Calculated properties

half-Heusler HfIrSb by HSE06+SOC => Seebeck coefficient S (undoped, DOS scattering, 900 K) -632 uV/K
lithium barium neptunium oxide (LiBaNpO₅) (C2/c) by r2SCAN => calculated min. direct gap (incl. SOC) 0.97 eV